First-principles data

optB88-vdW run on InGaAsSb (P4mm) finished: unit cell volume (4 atoms) = 111.5 Å³
HSE06 run on Pb4SnSe2Te3 (Imm2) finished: cell volume (Z = 2) = 641.9 Å³, volume per atom = 32.10 Å³
PBE run on CsCl-type HfRu finished: unit cell volume = 33.97 Å³, number of atoms in the cell = 2, volume per atom = 16.98 Å³
optB88-vdW run on hexagonal lithium iodate finished: cell volume V (Z = 2) = 133.1 Å³
r2SCAN run on Zn2SeTe (I-42d) finished: volume of the unit cell = 404.5 Å³, number of formula units Z = 4, volume per atom = 25.28 Å³
MACE-MPA-0 (machine-learned potential) run on CoNiGeSi (P2_1) finished: unit cell volume (8 atoms) = 93.92 Å³
PBE run on W2MoSi6 (tungsten molybdenum silicide) (C2/m) finished: unit-cell volume (18 atoms) = 245.7 Å³, volume per atom = 13.65 Å³
MACE-MPA-0 (machine-learned potential) run on Ge2Si3C2 (R3m) finished: unit cell volume (hexagonal axes, 42 atoms) = 630.1 Å³, volume per atom = 15.00 Å³
vdW-DF-cx run on barium nickel tungstate (Ba2NiWO6) (Fm-3m) finished: unit cell volume = 516.8 Å³, number of formula units Z = 4
r2SCAN run on intermetallic NiCuAl2 (P4mm) finished: conventional cell volume = 50.76 Å³, number of formula units Z = 1
MACE-MPA-0 (machine-learned potential) run on Cu2CdSnO4 (copper cadmium tin oxide) (C2/m) finished: unit cell volume = 236.0 Å³, number of formula units Z = 2
r2SCAN run on LaZr2VO8 (lanthanum zirconium vanadium oxide) (I-42m) finished: cell volume = 301.9 Å³, number of atoms in the cell = 24